compound; space group; theory; result
BaBiP; Cmcm; r2SCAN+rVV10; density 6.56 g/cm3
CaAlSiN3; P21; r²SCAN; "vibrational Helmholtz free energy at 50 K 92 meV per atom; vibrational Helmholtz free energy at 100 K 91 meV per atom; vibrational Helmholtz free energy at 200 K 86 meV per atom; vibrational Helmholtz free energy at 298 K 76 meV per atom; vibrational Helmholtz free energy at 600 K 13 meV per atom; vibrational Helmholtz free energy at 1000 K -122 meV per atom"
orthorhombic Pd3Nb2S8; Pbam; r²SCAN; "energy above hull (E_hull) 0.0 meV per atom; cohesive energy (E_coh) 4.58 eV atom⁻¹; density 4.67 g/cm3"
Cs2BaThS4; P2/m; r2SCAN+rVV10; "size of the Th NMR quadrupolar coupling CQ 1836 MHz; highest NQR transition frequency for Th 507 MHz"